r2SCAN+rVV10 gives a-C:H (11 at.% H, mass density 2.505 g cm⁻³) (remark: a learned potential made the glass) a phonon heat capacity C_v(100 K) in the harmonic approximation of 0.105 J g⁻¹ K⁻¹, a phonon heat capacity C_v(150 K) in the harmonic approximation of 0.243 J g⁻¹ K⁻¹, a phonon heat capacity C_v(200 K) in the harmonic approximation of 0.409 J g⁻¹ K⁻¹, a phonon heat capacity C_v(250 K) in the harmonic approximation of 0.583 J g⁻¹ K⁻¹, a phonon heat capacity C_v(300 K) in the harmonic approximation of 0.755 J g⁻¹ K⁻¹ and a phonon heat capacity C_v(400 K) in the harmonic approximation of 1.07 J g⁻¹ K⁻¹.
r2SCAN+rVV10 gives amorphous Zr42Te58 oxide (remark: a learned potential made the glass) a phonon heat capacity C_v(500 K) in the harmonic approximation of 0.466 J g⁻¹ K⁻¹ and a phonon heat capacity C_v(600 K) in the harmonic approximation of 0.480 J g⁻¹ K⁻¹.
r2SCAN+rVV10 gives a-Sb–Te (44 at.% Sb and 56 at.% Te) (remark: a learned potential made the glass) a phonon heat capacity C_v(500 K) in the harmonic approximation of 0.198 J g⁻¹ K⁻¹ and a phonon heat capacity C_v(600 K) in the harmonic approximation of 0.198 J g⁻¹ K⁻¹.
r2SCAN+rVV10 predicts that a-Ge–Te–Se (35 at.% Ge, 17 at.% Te and 48 at.% Se) (remark: a learned potential made the glass) has a phonon heat capacity C_v(100 K) in the harmonic approximation of 0.205 J g⁻¹ K⁻¹, a phonon heat capacity C_v(150 K) in the harmonic approximation of 0.244 J g⁻¹ K⁻¹, a phonon heat capacity C_v(200 K) in the harmonic approximation of 0.263 J g⁻¹ K⁻¹, a phonon heat capacity C_v(250 K) in the harmonic approximation of 0.273 J g⁻¹ K⁻¹, a phonon heat capacity C_v(300 K) in the harmonic approximation of 0.279 J g⁻¹ K⁻¹ and a phonon heat capacity C_v(400 K) in the harmonic approximation of 0.285 J g⁻¹ K⁻¹.